First-principles data

Fm-3m Cu(100) on R-3m Sr3V2O8(01-15) by r2SCAN+rVV10 → shortest nearest-neighbour distance across the interface 2.00 Å, interface dipole potential 1.22 eV
Co2MnSi(110) on hexagonal Si3N4(10-10) by r2SCAN+rVV10 → shortest nearest-neighbour distance across the interface 2.06 Å, interface dipole potential -0.687 eV
VIr3(110) on YCrO3(100) by r2SCAN+rVV10 → shortest nearest-neighbour distance across the interface 1.80 Å, interface dipole potential 0.04 eV
NiSi2(110) on TiPtGe(110) by r2SCAN+rVV10 → shortest nearest-neighbour distance across the interface 2.46 Å, interface dipole potential 0.46 eV
Pd(100) on Ca2GeO4(010) by r2SCAN+rVV10 → shortest nearest-neighbour distance across the interface 2.16 Å, interface dipole potential 1.94 eV
SrTiO3(100) on HfS3(001) by r2SCAN+rVV10 → shortest nearest-neighbour distance across the interface 3.09 Å
NbRu(101) on Te(10-10) by r2SCAN+rVV10 → shortest nearest-neighbour distance across the interface 2.69 Å, interface dipole potential -0.198 eV
Fd-3m C(111) on R-3m Bi2Te3(0001) by r2SCAN+rVV10 → shortest nearest-neighbour distance across the interface 2.53 Å
Fm-3m Pt(111) on R-3c IrF3(0001) by r2SCAN+rVV10 → shortest nearest-neighbour distance across the interface 2.44 Å, interface dipole potential -1.12 eV
Co2FeAl(110) on AlInP2(100) [zincblende (110)] by r2SCAN+rVV10 → shortest nearest-neighbour distance across the interface 2.30 Å, interface dipole potential 0.22 eV
Zr2Se(010) on Zr2N2S(10-10) by r2SCAN+rVV10 → shortest nearest-neighbour distance across the interface 2.07 Å, interface dipole potential -0.509 eV
AuSn(0001) on NbTe2(20-1) by r2SCAN+rVV10 → shortest nearest-neighbour distance across the interface 2.62 Å
TiSi2(111) (Fddd) on AgI(110) by r2SCAN+rVV10 → shortest nearest-neighbour distance across the interface 2.56 Å, interface dipole potential -0.25 eV
ScTe(10-10) on AlF3(0001) by r2SCAN+rVV10 → shortest nearest-neighbour distance across the interface 2.17 Å, interface dipole potential -1.31 eV
Ni(111) on MgSe2(110) by r2SCAN+rVV10 → shortest nearest-neighbour distance across the interface 2.20 Å, interface dipole potential 0.00 eV
RuAl(100) on PbCl2(100) by r2SCAN+rVV10 → shortest nearest-neighbour distance across the interface 2.36 Å, interface dipole potential -1.95 eV